Computed values

| compound | space group | method | result |
|---|---|---|---|
| NbMo | R-3m | PBEsol | conventional cell volume (hexagonal axes) 100.5 Å³; number of formula units Z 3; volume per atom 16.76 Å³ |
| NaLiCaZrF8 | C2 | HSE06 | conventional cell volume 297.4 Å³; number of formula units Z 2 |
| FeSeS | P213 | r2SCAN+rVV10 | conventional cell volume (Z = 4) 172.8 Å³ |
| hexagonal yttrium oxide sulfide | P-3m1 | r2SCAN | conventional cell volume 82.25 Å³; number of formula units Z 1 |